Computed values

1. CdBeO2 [I-42d, no. 122]: G0W0 with the Wannier-Mott model (from r2SCAN) (remark: with the binding by the Wannier-Mott model) calculated optical band gap (G0W0-BSE) 3.25 eV, lowest direct exciton energy (G0W0+BSE) 3.36 eV
2. ScGaO3 [C2/m, no. 12]: G0W0 with the Bethe-Salpeter equation (from r2SCAN) calculated optical band gap (G0W0-BSE) 5.62 eV, lowest direct exciton energy (G0W0+BSE) 5.62 eV, calculated exciton binding energy included in the optical gap 0.43 eV